First-principles data

ScNb₅C₆ (P-3m1) (spin-orbit: if heavy) was studied in r2SCAN with the coupling to phonons, where its Sommerfeld constant from r2SCAN with any spin-orbit coupling correction included equals 15.00 mJ/(mol K²).
Ba₄AgSn (C2/c) was studied in r2SCAN, where its saturation magnetic polarisation Js equals 0.011 T.